Cd2Ge2As3P(310) surface (space group No. 5) / r2SCAN+rVV10 / surface formation energy 0.79 J/m^2
Cu2CdGeTe2S2 (space group No. 42) / r2SCAN / Bader partial charge averaged over Cu sites 0.39 e / Bader partial charge averaged over Cd sites 0.76 e / Bader partial charge averaged over Ge sites 0.86 e / Bader partial charge averaged over Te sites -0.36 e / Bader partial charge averaged over S sites -0.84 e
PZO (PbZrO3) (space group No. 55), N_O defect, 4f site at (0, 0.5, 0.27), at the chemical potential limit giving the lowest defect formation energy / r2SCAN with HSE06 band edges / formation energy in the +3 charge state with the Fermi level at the valence band maximum 0.44 eV / formation energy in the +2 charge state with the Fermi level at the valence band maximum 1.32 eV / formation energy in the 0 charge state with the Fermi level at the valence band maximum 3.76 eV / formation energy in the -1 charge state with the Fermi level at the valence band maximum 4.71 eV
Ni2Zn3In (space group No. 191) / r2SCAN / magnitude of C_Q(Zn) 25.7 MHz / position of the highest-frequency peak in the zinc NQR spectrum 7.68 MHz / electric field gradient V_zz at In 15.6 ×10²¹ V/m² / η_Q(In) 0.00 / magnitude of C_Q(In) 291 MHz / position of the highest-frequency peak in the indium NQR spectrum 48.5 MHz
CsAlF4·2H2O (space group C2/c), electrons / r2SCAN + spin-orbit coupling / maximum power factor divided by relaxation time at 300 K 3.0 ×10¹⁰ W/(m K² s) / maximum power factor divided by relaxation time at 600 K 8.2 ×10¹⁰ W/(m K² s) / maximum power factor divided by relaxation time at 900 K 15 ×10¹⁰ W/(m K² s)
KNaAl2H8 (space group No. 166) / r2SCAN / energy offset between the first and second valence bands 0.28 eV
InAsS4 (space group No. 82) / r2SCAN+rVV10 / modulus of rigidity 12.1 GPa / Young's modulus (Y) 31.0 GPa / Poisson's ratio ν 0.28 / mass density 3.48 g/cm3 / K 22.2 GPa / elastic anisotropy (universal index) 2.8
W2ReS6 (space group No. 8), two-dimensional structure, 2L / r2SCAN+D3(BJ) / cleavage energy 0.49 J/m^2
SrCaGa2N2 (space group No. 99) / r2SCAN / plasma energy 3.66 eV / √⟨v_F²⟩ 7.26 ×10⁵ m/s / ρ·λ 28.7 ×10⁻¹⁶ Ω m² / plasma frequency along the direction where it is lowest 1.95 eV / maximum plasma frequency 4.26 eV / ρλ product along the best axis 22.1 ×10⁻¹⁶ Ω m²
LaCm3O4Br4 (space group No. 38) / r2SCAN+rVV10 / V/N 20.5 Å³/atom
La6Co2Zn (space group No. 71) / r2SCAN / n(Zn 3d) per atom summed over filled states 9.9 / occupied Zn 3d band centre relative to E_F -7.08 eV
Ba2ScAs2 (space group No. 72) / r2SCAN+rVV10 / V/N 32.1 Å³/atom
Sc2TaPd9(112) surface (space group No. 123) / r2SCAN / surface formation energy 1.94 J/m^2
Rb2BaCu2H6 (space group No. 12) / r2SCAN / electron band mass 0.55 m_0
C11H9CeN2O7 (space group No. 2) / r2SCAN+rVV10 / depth of the other spin channel's band edge below the valence band maximum 2.60 eV / fully spin-polarised energy range at the bottom of the conduction band 0.12 eV
Sr3LiAu2Sn3 (space group No. 155) / r2SCAN / V/N 27.3 Å³/atom